DFT results

Calculations on SnS2 in R-3m, rhombohedral with r2SCAN+rVV10 yield a S_vib at 50 K of 9.0 J/(mol K), a S_vib at 100 K of 26.7 J/(mol K), a S_vib at 200 K of 61.2 J/(mol K), a S_vib at 298 K of 87.0 J/(mol K), a S_vib at 600 K of 136.5 J/(mol K) and a S_vib at 1000 K of 174.3 J/(mol K). Measurements on SnS2 (hexagonal, P-3m1) find a standard entropy of 87.4 J/(mol K) (298 K).

With r²SCAN, we obtain for half-Heusler BiNiGd a S_vib at 50 K of 16.2 J/(mol K), a S_vib at 100 K of 48.3 J/(mol K), a S_vib at 200 K of 93.9 J/(mol K), a S_vib at 298 K of 122.4 J/(mol K), a S_vib at 600 K of 174.0 J/(mol K) and a S_vib at 1000 K of 212.1 J/(mol K).

With r²SCAN, we obtain for CsK2ScP2O8 in P-3m1, trigonal a S_vib at 50 K of 34 J/(mol K), a S_vib at 100 K of 102 J/(mol K), a S_vib at 200 K of 223 J/(mol K), a S_vib at 298 K of 315 J/(mol K), a S_vib at 600 K of 514 J/(mol K) and a S_vib at 1000 K of 679 J/(mol K).

With r²SCAN, we obtain for AlY3O6 in R-3, rhombohedral a S_vib at 50 K of 7 J/(mol K), a S_vib at 100 K of 34 J/(mol K), a S_vib at 200 K of 109 J/(mol K), a S_vib at 298 K of 178 J/(mol K), a S_vib at 600 K of 329 J/(mol K) and a S_vib at 1000 K of 451 J/(mol K).

With r2SCAN+U, we obtain for Ni3PdO6 in R3 a S_vib at 50 K of 4 J/(mol K), a S_vib at 100 K of 26 J/(mol K), a S_vib at 200 K of 91 J/(mol K), a S_vib at 298 K of 155 J/(mol K), a S_vib at 600 K of 302 J/(mol K) and a S_vib at 1000 K of 422 J/(mol K).

Calculations on TiLa2S5 in Pnma, orthorhombic with r²SCAN yield a S_vib at 50 K of 18.4 J/(mol K), a S_vib at 100 K of 69.6 J/(mol K), a S_vib at 200 K of 166.4 J/(mol K), a S_vib at 298 K of 236.0 J/(mol K), a S_vib at 600 K of 369.6 J/(mol K) and a S_vib at 1000 K of 469.6 J/(mol K).

Calculations on AlMnLa3Se7 in P6_3, hexagonal with r2SCAN+rVV10 yield a S_vib at 50 K of 61 J/(mol K), a S_vib at 100 K of 178 J/(mol K), a S_vib at 200 K of 348 J/(mol K), a S_vib at 298 K of 458 J/(mol K), a S_vib at 600 K of 662 J/(mol K) and a S_vib at 1000 K of 815 J/(mol K).

Calculations on inverse spinel Ga2MgO4 in P4_122, tetragonal with r²SCAN yield a S_vib at 50 K of 2.8 J/(mol K), a S_vib at 100 K of 17.5 J/(mol K), a S_vib at 200 K of 62.3 J/(mol K), a S_vib at 298 K of 106.4 J/(mol K), a S_vib at 600 K of 208.6 J/(mol K) and a S_vib at 1000 K of 293.3 J/(mol K).

With r²SCAN, we obtain for PdZnO3 in R-3, rhombohedral a S_vib at 50 K of 5.0 J/(mol K), a S_vib at 100 K of 21.0 J/(mol K), a S_vib at 200 K of 58.0 J/(mol K), a S_vib at 298 K of 91.5 J/(mol K), a S_vib at 600 K of 166.0 J/(mol K) and a S_vib at 1000 K of 226.5 J/(mol K).

With r2SCAN+rVV10, we obtain for K2Cd(SeCN)4·2H2O in C2/c, monoclinic a S_vib at 50 K of 101 J/(mol K), a S_vib at 100 K of 233 J/(mol K), a S_vib at 200 K of 428 J/(mol K), a S_vib at 298 K of 569 J/(mol K), a S_vib at 600 K of 853 J/(mol K) and a S_vib at 1000 K of 1082 J/(mol K).

Calculations on CrGeSe3 in R-3, rhombohedral with r2SCAN+rVV10 yield a S_vib at 50 K of 17.0 J/(mol K), a S_vib at 100 K of 54.5 J/(mol K), a S_vib at 200 K of 119.5 J/(mol K), a S_vib at 298 K of 164.0 J/(mol K), a S_vib at 600 K of 248.0 J/(mol K) and a S_vib at 1000 K of 311.0 J/(mol K).

Calculations on BaBr2O6 in Fdd2, orthorhombic with r²SCAN yield a S_vib at 50 K of 46.8 J/(mol K), a S_vib at 100 K of 108.9 J/(mol K), a S_vib at 200 K of 198.9 J/(mol K), a S_vib at 298 K of 263.7 J/(mol K), a S_vib at 600 K of 398.7 J/(mol K) and a S_vib at 1000 K of 507.6 J/(mol K). In the lab, BaBr2O6 (phase not stated) shows a standard entropy of 59 cal/(mol K) (298 K).

Calculations on Cu4Gd4Rb2S9 in C2/m, monoclinic with r²SCAN yield a S_vib at 50 K of 87 J/(mol K), a S_vib at 100 K of 249 J/(mol K), a S_vib at 200 K of 502 J/(mol K), a S_vib at 298 K of 673 J/(mol K), a S_vib at 600 K of 994 J/(mol K) and a S_vib at 1000 K of 1233 J/(mol K).

Calculations on CdMg2Te3 in Cc, monoclinic with r2SCAN+rVV10 yield a S_vib at 50 K of 48.6 J/(mol K), a S_vib at 100 K of 106.8 J/(mol K), a S_vib at 200 K of 190.8 J/(mol K), a S_vib at 298 K of 246.6 J/(mol K), a S_vib at 600 K of 348.0 J/(mol K) and a S_vib at 1000 K of 424.2 J/(mol K).

With r2SCAN+U+rVV10, we obtain for CdCl2-type CoCl2 a S_vib at 50 K of 8.7 J/(mol K), a S_vib at 100 K of 29.1 J/(mol K), a S_vib at 200 K of 67.2 J/(mol K), a S_vib at 298 K of 93.9 J/(mol K), a S_vib at 600 K of 144.3 J/(mol K) and a S_vib at 1000 K of 182.1 J/(mol K). Experiment gives it a standard entropy of 26.1 cal/(mol K) (CdCl2 type, 298 K).

Calculations on V2Mg2CuO8 in P2_1/c, monoclinic with r²SCAN yield a S_vib at 50 K of 8 J/(mol K), a S_vib at 100 K of 43 J/(mol K), a S_vib at 200 K of 134 J/(mol K), a S_vib at 298 K of 218 J/(mol K), a S_vib at 600 K of 407 J/(mol K) and a S_vib at 1000 K of 562 J/(mol K).